First-principles data

HSE06 with spin–orbit coupling run on Ta2PdS6 (tantalum palladium sulfide) (space group No. 12) finished: Seebeck coefficient along the maximum-conductivity direction at zero doping and T = 300 K = 76 μV/K, Seebeck coefficient along the maximum-conductivity direction at zero doping and T = 600 K = 42 μV/K, Seebeck coefficient along the maximum-conductivity direction at zero doping and T = 900 K = 29 μV/K, S (undoped, second-best conducting axis, 300 K) = 171 μV/K, S (undoped, second-best conducting axis, 600 K) = 117 μV/K, S (undoped, second-best conducting axis, 900 K) = 74 μV/K
r2SCAN+U+rVV10 run on In2Cr3F8 (indium chromium fluoride) (space group No. 2) finished: ΔE_f = -2.4 eV atom⁻¹
r2SCAN meta-GGA run on LiC2HO2 (space group No. 2) finished: lowest ω_opt(Γ) (< 0 if imaginary) = 108.3 cm^-1, average high-frequency dielectric constant = 2.656, directionally averaged long-wavelength refractive index = 1.630
r2SCAN meta-GGA run on AlH3 (space group Cmcm), at 600 K finished: lattice thermal conductivity κ_L of an individual 100 nm crystallite along the a axis = 9.9 W/(m K), lattice thermal conductivity along the b axis within a single 100 nm grain = 8.4 W/(m K), phonon thermal conductivity in the c direction inside one 100 nm grain = 14 W/(m K)
r2SCAN+rVV10 run on K2RhBr2Cl4 (space group I4/mmm) finished: net magnetization = 0.1 Bohr magnetons per atom
r2SCAN meta-GGA run on Fe2PtCu intermetallic (space group No. 65) finished: average Bader volume of Fe = 10.9 Å3, average Bader volume of Pt = 18.0 Å3, average Bader volume of Cu = 12.2 Å3
r2SCAN+U shifted to the HSE06 gap run on Li3Ni2Co2O8 (lithium nickel cobalt oxide) (space group No. 2) finished: n_∞ = 3.11, electronic contribution to the dielectric constant = 9.64, n(589 nm) = 3.04, Δn (long-wavelength limit) = 0.382, birefringence Δn at 589 nm = 0.604, threshold energy for direct absorption of 1 per micrometer = 0.56 eV
r2SCAN meta-GGA run on LaZn2AsN (space group No. 63) finished: absorptive part ε_2 of the interband dielectric function averaged from 800 to 2500 nm = 9.6